{"compound": "ZnFe₂O₄", "space_group": "R3̄, rhombohedral", "method": "HSE06", "volume of the conventional unit cell (hexagonal axes, 126 atoms) [Å³]": 1717, "volume per atom [Å³]": 13.63}
{"compound": "PbZn₃S₃Te", "space_group": "P3m1, trigonal", "method": "PET-MAD-S 1.6 (machine-learned potential)", "unit-cell volume (8 atoms) [Å³]": 200.0}
{"compound": "PbBi₂CuO₅", "space_group": "P1̄, triclinic", "method": "r²SCAN", "cell volume (Z = 2) [Å³]": 312.3}
{"compound": "Cs₂AgScF₆", "space_group": "P4/mmm, tetragonal", "method": "r²SCAN", "conventional cell volume (Z = 1) [Å³]": 186.3, "volume per atom [Å³]": 18.63}
{"compound": "BaSr3La2O6", "space_group": "C2", "method": "GGA-PBEsol", "conventional cell volume [Å³]": 413.9, "number of formula units Z": 2}
{"compound": "Be₂Zn₃CdS₄Te₂", "space_group": "P1, triclinic", "method": "r²SCAN", "unit-cell volume [Å³]": 255.1, "number of formula units Z": 1}
{"compound": "CuBr", "space_group": "Pm3̄m, cubic", "method": "r²SCAN+D4", "conventional cell volume (Z = 1) [Å³]": 37.58}
{"compound": "Fe₂O₃", "space_group": "P3̄1c, trigonal", "method": "HSE06", "unit-cell volume (Z = 8) [Å³]": 403.6, "volume per atom [Å³]": 10.09}